First-principles data

Mg2Ni3In3 (P63/mcm) was studied in DFT (r2SCAN), where its real part of the dielectric function at 633 nm equals -9.2 and its imaginary part of the relative permittivity at 633 nm equals 21.
Within DFT (r2SCAN), orthorhombic Ca2Mg2Cu (Cmc2_1) is found to have an interband contribution to ε2 at 3 eV of 3.8 and an interband contribution to ε2 at 5 eV of 2.6.
Within DFT (r2SCAN), tetragonal ordered ZnSn0.5Si0.5P2 (I-4) (remark: without LO-TO splitting) is found to have a highest Γ-point phonon frequency of 459 cm⁻¹.
Within DFT (r2SCAN), orthorhombic V6AlSb (Amm2) is found to have a volume of 14.4 Å3/atom.
An O-site vacancy in monoclinic tricalcium tungstate (Ca3WO6) (P2_1/c) (site 4e at 0.17 0.18 0.45) was studied in DD-RSH-CAM (remark: further charges may be stable), where its ε(2+/1+) − Ev equals 4.82 eV, its Ec − ε(2+/1+) equals 1.36 eV, its ε(1+/0) − Ev equals 4.88 eV and its Ec − ε(1+/0) equals 1.30 eV.
the cubic W3Ir2ZnC (311) surface (Fd-3m) was studied in DFT-PBEsol, where its surface formation energy equals 2.72 J m-2.
orthorhombic Sc5Rh6Cu (Immm) was studied in DFT (r2SCAN), where its interband contribution to ε2 at 3 eV equals 11 and its interband contribution to ε2 at 5 eV equals 15.
rhombohedral BaSn2Bi2 (R-3m) was studied in hybrid DFT (HSE06), where its calculated bandgap energy equals 0.00 eV.